Calculated properties

compound  symmetry  case  method  remark  result
trigonal H$_2$La$_2$SSe  P$\bar{3}$m1  -  DFT (PBEsol)  -  volume per atom 18 Å³ per atom
MoTe2  P-6m2  Nb on Mo's site, site 2h at 1/3 2/3 0.32  HSE06 hybrid DFT  further charges may be stable  (0/-) level relative to the valence band maximum 0.27 eV; (0/-) level's depth below the conduction band minimum 1.01 eV
cubic MgPdSn  F$\bar{4}$3m  -  r2SCAN meta-GGA  -  shear modulus 30.7 GPa; elastic modulus (E) 82.5 GPa; transverse contraction ratio 0.34; density 6.63 g/cm³; bulk modulus of elasticity 86.9 GPa; universal anisotropy index A^U 0.01
NiAl2O4  Cm  -  r2SCAN+U  -  effective hole mass parallel to b 10 mₑ
rhombohedral O$_8$Ru$_2$Sr  R$\bar{3}$  (0001) slab, O-terminated, with 3 O beneath  r2SCAN meta-GGA  -  surface energy 0.2 J/m²
monoclinic TiW$_4$  C2/m  -  r2SCAN meta-GGA  the magnetic order is undecided  net spin moment 0.0 μ_B/atom
tetragonal As$_3$NiRh$_4$Sr$_2$  P$\bar{4}$m2  -  r2SCAN meta-GGA  -  net magnetization 0.064 T; spin polarization at E$_F$ 8 %
KLuFeO3  Cmcm  -  r2SCAN+U  -  antiferromagnetic ordering temperature 8.4 K; magnetic transition temperature from mean-field theory (MFT) 21 K; T$_{CW}$ -21 K; magnon band width 2.8 meV; maximum spin-wave velocity 1.4 km/s
orthorhombic MoNb$_2$Se$_8$Sn  Pmm2  -  r2SCAN+D3(BJ)  -  volume per atom 23 Å³ per atom
Ba4GeI4  C2/m  -  r2SCAN+rVV10  -  highest lattice vibrational frequency 163 1/cm; highest zone-center longitudinal optical phonon frequency 163 1/cm; phonon band center 75 1/cm; Debye temperature θ$_D$ from the average phonon frequency 144 K; widest gap in the phonon density of states 0 1/cm; energy of zero-point lattice vibrations 13.9 meV atom⁻¹
orthorhombic Au$_2$FrRb  Amm2  -  r2SCAN meta-GGA  -  energy above hull (E$_{hull}$) 10 meV atom⁻¹; density 7.49 g/cm³; SOC-corrected formation energy -0.279 eV/atom
cubic BiCoZr  F$\bar{4}$3m  Bi-site Te  HSE06 hybrid DFT  further charges may be stable  (+/0) level relative to the valence band maximum 1.29 eV; (+/0) level's depth below the conduction band minimum 0.03 eV